Simulation summary

Within r2SCAN+U, Pu$_7$GeBr$_{12}$ (R-3) is found to have a Pu 6d projected DOS at the Fermi level (states/eV per Pu atom) of 0.17, a Pu 5f projected DOS at the Fermi level (states/eV per Pu atom) of 1.69, a Ge 4s projected DOS at the Fermi level (states/eV per Ge atom) of 0.002, a Ge 4p projected DOS at the Fermi level (states/eV per Ge atom) of 0.11 and a Br 4p projected DOS at the Fermi level (states/eV per Br atom) of 0.026.

Within r2SCAN, CoNi$_3$Cu intermetallic (R3m) is found to have a Co 3d projected DOS at the Fermi level (states/eV per Co atom) of 0.91, a Ni 3d projected DOS at the Fermi level (states/eV per Ni atom) of 0.96 and a Cu 3d projected DOS at the Fermi level (states/eV per Cu atom) of 0.15.

InCu$_2$TeS$_2$ (Cc) was studied in r2SCAN, where its Cu 3d projected DOS at the Fermi level (states/eV per Cu atom) equals 0.54, its In 5s projected DOS at the Fermi level (states/eV per In atom) equals 0.016, its In 5p projected DOS at the Fermi level (states/eV per In atom) equals 0.058, its Te 5s projected DOS at the Fermi level (states/eV per Te atom) equals 0.010, its Te 5p projected DOS at the Fermi level (states/eV per Te atom) equals 0.98 and its S 3p projected DOS at the Fermi level (states/eV per S atom) equals 0.37.

Y2CoNiSn4 (Pm) was studied in r2SCAN, where its Y 4d projected DOS at the Fermi level (states/eV per Y atom) equals 0.29, its Co 3d projected DOS at the Fermi level (states/eV per Co atom) equals 0.57, its Ni 3d projected DOS at the Fermi level (states/eV per Ni atom) equals 0.26, its Sn 5s projected DOS at the Fermi level (states/eV per Sn atom) equals 0.018 and its Sn 5p projected DOS at the Fermi level (states/eV per Sn atom) equals 0.16.